First-principles data

| Compound | Space group | Case | Functional | Result |
|---|---|---|---|---|
| BiScS<sub>2</sub> | P1 | 300 K | r2SCAN+rVV10 | frequency below which phonons contribute 50% of κ<sub>L</sub> in 100 nm grains 97 1/cm; frequency below which phonons contribute 90% of κ<sub>L</sub> in 100 nm grains 185 1/cm |
| tetragonal KCuF<sub>3</sub> | I4/mcm | 300 K | r²SCAN | frequency below which phonons contribute 50% of κ<sub>L</sub> in 100 nm grains 82 1/cm; frequency below which phonons contribute 90% of κ<sub>L</sub> in 100 nm grains 315 1/cm |
| SrGeRuO<sub>5</sub> | C2/c | 300 K | r²SCAN | frequency below which phonons contribute 50% of κ<sub>L</sub> in 100 nm grains 85 1/cm; frequency below which phonons contribute 90% of κ<sub>L</sub> in 100 nm grains 263 1/cm |
| MnV<sub>4</sub>O<sub>12</sub> | C2 | 300 K | r2SCAN+U | frequency below which phonons contribute 90% of κ<sub>L</sub> in 100 nm grains 376 1/cm |
| Cu2V2O7 | P-1 | at 600 K | r²SCAN | frequency below which phonons contribute 50% of κ<sub>L</sub> in 100 nm grains 57 1/cm; frequency below which phonons contribute 90% of κ<sub>L</sub> in 100 nm grains 331 1/cm |
| Tb<sub>3</sub>FeGaS<sub>7</sub> | P6<sub>3</sub> | 300 K | r²SCAN | frequency below which phonons contribute 50% of κ<sub>L</sub> in 100 nm grains 39 1/cm; frequency below which phonons contribute 90% of κ<sub>L</sub> in 100 nm grains 132 1/cm |
| SrTb2O4 | Pnma | at 300 K | r²SCAN | frequency below which phonons contribute 50% of κ<sub>L</sub> in 100 nm grains 80 1/cm; frequency below which phonons contribute 90% of κ<sub>L</sub> in 100 nm grains 163 1/cm |
| AlCrO<sub>3</sub> | R-3 | 300 K | r2SCAN+U | frequency below which phonons contribute 50% of κ<sub>L</sub> in 100 nm grains 174 1/cm; frequency below which phonons contribute 90% of κ<sub>L</sub> in 100 nm grains 373 1/cm |
| ZnNiFe<sub>4</sub>O<sub>8</sub> | R3m | 300 K | r2SCAN+U | frequency below which phonons contribute 50% of κ<sub>L</sub> in 100 nm grains 97 1/cm; frequency below which phonons contribute 90% of κ<sub>L</sub> in 100 nm grains 244 1/cm |
| CuPt2F12 | P-1 | at 300 K | r2SCAN+rVV10 | frequency below which phonons contribute 50% of κ<sub>L</sub> in 100 nm grains 44 1/cm; frequency below which phonons contribute 90% of κ<sub>L</sub> in 100 nm grains 150 1/cm |
| Ba4Mn3O10 | Cmce | at 300 K | r2SCAN+U | frequency below which phonons contribute 50% of κ<sub>L</sub> in 100 nm grains 74 1/cm; frequency below which phonons contribute 90% of κ<sub>L</sub> in 100 nm grains 338 1/cm |
| Ba<sub>2</sub>SnO<sub>2</sub>Se<sub>2</sub> | I4/mmm | 300 K | r²SCAN | frequency below which phonons contribute 50% of κ<sub>L</sub> in 100 nm grains 61 1/cm; frequency below which phonons contribute 90% of κ<sub>L</sub> in 100 nm grains 147 1/cm |
| Ba<sub>3</sub>LaInSe<sub>6</sub> | R-3c | 600 K | r2SCAN+rVV10 | frequency below which phonons contribute 50% of κ<sub>L</sub> in 100 nm grains 39 1/cm; frequency below which phonons contribute 90% of κ<sub>L</sub> in 100 nm grains 118 1/cm |
| CoGaAlO<sub>4</sub> | P4<sub>1</sub>22 | 600 K | r2SCAN+U | frequency below which phonons contribute 50% of κ<sub>L</sub> in 100 nm grains 90 1/cm; frequency below which phonons contribute 90% of κ<sub>L</sub> in 100 nm grains 198 1/cm |
| AgBi2O4 | P4/ncc | at 300 K | r²SCAN | frequency below which phonons contribute 50% of κ<sub>L</sub> in 100 nm grains 40 1/cm; frequency below which phonons contribute 90% of κ<sub>L</sub> in 100 nm grains 214 1/cm |
| MnFe<sub>3</sub>Te<sub>4</sub> | Cm | 300 K | r²SCAN | frequency below which phonons contribute 50% of κ<sub>L</sub> in 100 nm grains 34 1/cm; frequency below which phonons contribute 90% of κ<sub>L</sub> in 100 nm grains 60 1/cm |
| Cd<sub>4</sub>TeSe<sub>3</sub> | R3m | 300 K | r2SCAN+rVV10 | frequency below which phonons contribute 50% of κ<sub>L</sub> in 100 nm grains 36 1/cm; frequency below which phonons contribute 90% of κ<sub>L</sub> in 100 nm grains 95 1/cm |
| Ag<sub>2</sub>Zn<sub>2</sub>TeO<sub>6</sub> | C2/m | 300 K | r²SCAN | frequency below which phonons contribute 50% of κ<sub>L</sub> in 100 nm grains 72 1/cm; frequency below which phonons contribute 90% of κ<sub>L</sub> in 100 nm grains 187 1/cm |
| MgB<sub>2</sub>O<sub>4</sub> | Pbcn | 300 K | r²SCAN | frequency below which phonons contribute 50% of κ<sub>L</sub> in 100 nm grains 161 1/cm; frequency below which phonons contribute 90% of κ<sub>L</sub> in 100 nm grains 634 1/cm |
| PtIn<sub>8</sub>O<sub>8</sub> | Fm-3m | 300 K | r²SCAN | frequency below which phonons contribute 50% of κ<sub>L</sub> in 100 nm grains 62 1/cm; frequency below which phonons contribute 90% of κ<sub>L</sub> in 100 nm grains 140 1/cm |
| full-Heusler Ba<sub>2</sub>AuSb | - | 300 K | r2SCAN+rVV10 | frequency below which phonons contribute 50% of κ<sub>L</sub> in 100 nm grains 59 1/cm; frequency below which phonons contribute 90% of κ<sub>L</sub> in 100 nm grains 105 1/cm |
| perovskite Mn<sub>2</sub>CrSbO<sub>6</sub> | - | 300 K | r2SCAN+U | frequency below which phonons contribute 50% of κ<sub>L</sub> in 100 nm grains 82 1/cm; frequency below which phonons contribute 90% of κ<sub>L</sub> in 100 nm grains 317 1/cm |
| BaMg3GeN4 | Cm | at 300 K | r²SCAN | frequency below which phonons contribute 50% of κ<sub>L</sub> in 100 nm grains 113 1/cm; frequency below which phonons contribute 90% of κ<sub>L</sub> in 100 nm grains 337 1/cm |
| YMgAlS<sub>4</sub> | Imma | 600 K | r²SCAN | frequency below which phonons contribute 50% of κ<sub>L</sub> in 100 nm grains 64 1/cm; frequency below which phonons contribute 90% of κ<sub>L</sub> in 100 nm grains 185 1/cm |